First-principles data

With DFT (r2SCAN), we obtain for Ti4Zn2CN [P-3m1, No. 164] a states at the Fermi level per eV per atom of its element (Ti 3d) of 0.82, a states at the Fermi level per eV per atom of its element (Zn 3d) of 0.020, a states at the Fermi level per eV per atom of its element (C 2p) of 0.070 and a states at the Fermi level per eV per atom of its element (N 2p) of 0.063.
With r2SCAN shifted to the HSE06 gap, we obtain for CaGeO3 [P-1, No. 2] an onset of direct absorption at 1 per μm of 5.33 eV, a calculated onset above band gap of 0.10 eV, an onset of direct absorption at 10 per μm of 6.24 eV, a direct absorption at 589 nm of 0.00 per μm and an efficiency of an ideal solar cell 0.5 μm thick by direct absorption of 0.0 %.
Calculations on YNi2In2 [P4/nmm, No. 129] with DFT (r2SCAN) yield a field gradient Vzz (Y) of 1.38 ×10²¹ V/m² and a field gradient's asymmetry (Y) of 0.00.
Calculations on CaAg2Sn [Fm-3m, No. 225] with DFT-PBEsol yield a lowest optical phonon at the zone centre (negative if imaginary) of 78.56 cm⁻¹.
Calculations on In2Sb2C4N2H16Se7 [C2/c, No. 15] with the Bethe-Salpeter equation (on r2SCAN's bands) yield a binding energy of the lowest singlet exciton by the Bethe-Salpeter equation of 0.473 eV, a height of the lowest singlet exciton above the lowest triplet of 264.6 meV, a best-polarised oscillator strength of the first bright exciton of 0.7 per nm³, a total oscillator strength of the first bright exciton of 0.23 per nm³, a separation of the lowest singlet from the first that isn't dark of 0.000 meV and a height of the first bright exciton above the lowest singlet of 0.000 meV.
With DFT (r2SCAN), we obtain for Co2Pd6Cu [Fmmm, No. 69] a net moment of 0.65 μB per atom.
With DFT (r2SCAN), we obtain for Zr3Al4C6 [R-3m] an electrons per atom (filled shells, Zr 4d) of 2.7, an electrons per atom (filled shells, Al 3p) of 1.5, an electrons per atom (filled shells, C 2p) of 3.6 and a band centre from the Fermi level (filled shells, C 2p) of -2.68 eV.
With DFT (r2SCAN), we obtain for PtTlH4 [C2/c] a mean Bader basin volume (Pt) of 20.7 Å³, a mean Bader basin volume (Tl) of 34.2 Å³ and a mean Bader basin volume (H) of 7.2 Å³.
With DFT (r2SCAN), we obtain for K2SO3 [P-3m1, No. 164] an energy of formation of -1.86 eV per atom. As measured, it has a formation enthalpy of -266.9 kcal/mol (298 K).
Calculations on CsLiInBi [R3m, No. 160] with PET-OMAD-S (machine-learned potential) yield an elastic constant C44 of 10.21 GPa, a Poisson's ratio (Hill average) of 0.242, a longitudinal speed of sound in a polycrystal of 2.336 km/s, a transverse speed of sound in a polycrystal of 1.363 km/s and an elastic Debye temperature of 136.6 K.
Calculations on Ti6Zn5Ga [Cmmm, No. 65] with DFT (r2SCAN) yield a states at the Fermi level of 0.62 per eV per atom.
Calculations on LaYPt2 [Amm2, No. 38] with optB88-vdW yield a lowest optical phonon at the zone centre (negative if imaginary) of 65.25 cm⁻¹.
Calculations on Zr5Si3N [P6_3/mcm, No. 193] with DFT (r2SCAN) yield an interband ε2 (3 eV) of 17 and an interband ε2 (5 eV) of 12.
With DFT (LDA), we obtain for Cr3Pd [Pm-3n, No. 223] a density of states within about 0.2 eV of the Fermi level of 1.478 states/eV per atom.
With r2SCAN for the defects, against the other code's G0W0 band edges, we obtain for Cd2Al2O5 [Cc, No. 9] a p-type doping limit above G0W0's valence-band top of 1.28 eV and a n-type doping limit below G0W0's conduction-band bottom of -0.29 eV.
With DFT (r2SCAN), we obtain for Ba5In2Ge [I4/mcm, No. 140] a mean Bader basin volume (Ba) of 36.6 Å³, a mean Bader basin volume (In) of 48.6 Å³ and a mean Bader basin volume (Ge) of 59.6 Å³.
With r2SCAN with HSE06 band edges, we obtain for oxygen at the fluorine position (OF) in cotunnite-type BaF2 (Wyckoff 4c, x = 0.36, y = 0.25, z = 0.43, in the chemical potential limit that most favors the defect) a formation energy with Fermi level at valence band top (charge +1) of -0.57 eV, a formation energy with Fermi level at valence band top (charge 0) of 1.31 eV and a formation energy with Fermi level at valence band top (charge -1) of 5.48 eV.
With DFT (LDA), we obtain for a film, in (001) orientation, of GaBr2 (approx. thickness 10 Å, I instead of the outermost Br) an ionization potential of 6.49 eV.
Calculations on F on S's site in YAg2GaS4 [P1] (site 1a at 0.88 0.36 0.27, in the growth that favours it most) with r2SCAN with HSE06 band edges yield a formation energy with Fermi level in mid gap of 1.30 eV.
Calculations on Cr(SO4)2Br [C2/m, No. 12] with r2SCAN+U+rVV10 yield an electrons per atom (filled shells, Cr 3d) of 4.0, a band centre from the Fermi level (filled shells, Cr 3d) of -2.86 eV, an electrons per atom (filled shells, S 3p) of 1.2, a band centre from the Fermi level (filled shells, S 3p) of -6.79 eV, an electrons per atom (filled shells, Br 4p) of 4.7 and a band centre from the Fermi level (filled shells, Br 4p) of -1.13 eV.
Calculations on Ag3(NO3)2(N3) [Cmc2_1, No. 36] with DFT (r2SCAN) yield an energy above hull of 168 meV/atom, a cohesive energy of 3.59 eV/atom and a density of 4.53 g/cm³.
With SevenNet-l3i5 (machine-learned potential), we obtain for CaRhNiSi2 [I-4m2] (+1.2% uniaxial strain along [110]) (remark: without LO-TO splitting) a top optical phonon of 347 cm⁻¹.
Calculations on CaNiNpO6 [C2/c] with r2SCAN+U yield an energy above hull of 107 meV/atom, a density of 6.05 g/cm³ and a formation energy with spin-orbit coupling of -2.452 eV/atom.
With r2SCAN+rVV10, we obtain for P21/c La2SiO5(010) on Fm-3m SrSe(100) a work of separation of 0.635 J/m², a shortest distance across of 2.41 Å and an interface dipole of -0.495 eV.